Calculated properties

Au2ZrGa (space group I4/mmm) was studied in DFT (r2SCAN), where its cell volume V (Z = 2) equals 145.4 Å³ and its volume per atom equals 18.17 Å³.
B2 PdAl was studied in DFT (PBEsol), where its cell volume V equals 28.19 Å³ and its number of atoms in the cell equals 2.
Within r2SCAN+U, ludwigite-type Ni₂CrO₂(BO₃) is found to have a cell volume V (36 atoms) of 334.1 Å³ and a volume per atom of 9.280 Å³.
Within PET-OMat-S (machine-learned potential), Na2PbCl6 (space group P-3m1) is found to have a cell volume V (9 atoms) of 318.3 Å³.
Within DFT (r2SCAN), LiNiF4 (space group Cmmm) is found to have a cell volume V of 119.8 Å³ and a number of formula units Z of 2.
Within r2SCAN+rVV10, CuCdBS3 (space group Cc) is found to have a cell volume V (Z = 4) of 441.6 Å³.
Sb3AlP3As (space group Amm2) was studied in DFT (PBEsol), where its cell volume V equals 332.4 Å³ and its number of atoms in the cell equals 16.
ZnNiGe₂O₆ (space group #146) was studied in r2SCAN+U, where its cell volume V (hexagonal axes, 30 atoms) equals 292.5 Å³.
WGeSi (space group #107) was studied in DFT (LDA), where its cell volume V equals 83.30 Å³ and its number of atoms in the cell equals 6.
Lu2SnCl2 (space group P-3m1) was studied in DFT (LDA), where its cell volume V equals 122.9 Å³ and its number of atoms in the cell equals 5.
Within rev-vdW-DF2, ZrMnNi₄Te₆ (space group #6) is found to have a cell volume V (Z = 1) of 270.1 Å³.
Within HSE06+D3, ZnAs2Cl2 (space group R-3m) is found to have a cell volume V (hexagonal axes) of 336.4 Å³ and a number of atoms in the cell of 15.